Crystal, Space group, Case, Method, Result
La-Pd-Zn compound La3Pd2Zn4, "C2/m, monoclinic", -, r2SCAN meta-GGA, second-order elastic constant C44 14.8 GPa; second-order elastic constant C55 18.3 GPa; second-order elastic constant C66 14.5 GPa; second-order elastic constant C15 -11.0 GPa; second-order elastic constant C25 -11.2 GPa; second-order elastic constant C35 -11.3 GPa
DyPtSb, F-43m, "Sn on Sb's site, in the growth that favours it most", r²SCAN with HSE06 band edges, defect formation energy with EF halfway between the VBM and CBM -0.44 eV